DFT results

formula	symmetry	method	conventional cell volume (12 atoms) [Å³]
Cd3Mg3S2Se4	P3m1	PET-OMat-S (machine-learned potential)	325.4